1. monoclinic Y<sub>2</sub>CoZn<sub>2</sub> in C2/m: r²SCAN net magnetic moment 0.00 μB per atom